Calculated properties

| crystal | symmetry | method | entropy at 298.15 K [J/(mol K)] | expt. |
|---|---|---|---|---|
| GeSiC2 | R3m | GGA-PBEsol | 44.88 | - |
| hcp Sr | P63/mmc | PET-OMAD-S (machine-learned potential) | 54.27 | Sr (Fm-3m): standard entropy = 55.7 J/(mol K) (single crystal, 298.15 K) |
| MgSnSe₂ | R3̄m | r²SCAN | 167.36 | - |
| V2Ru | I4/mmm | GGA-PBEsol | 75.99 | - |